| Formula | Symmetry | Functional | Refractive index at long wavelengths | Electronic permittivity | Refractive index at 589 nm | Birefringence at long wavelengths | Birefringence at 589 nm | Abbe number |
|---|---|---|---|---|---|---|---|---|
| NdBr₂Cl | Cmcm | r²SCAN+rVV10 shifted to the HSE06 gap | 2.00 | 4.02 | 2.06 | 0.100 | 0.111 | 28 |
| Na₂BaCaCl₆ (sodium barium calcium chloride) | R3 | r²SCAN+rVV10 shifted to the HSE06 gap | 1.64 | 2.68 | 1.66 | 0.011 | 0.012 | 46 |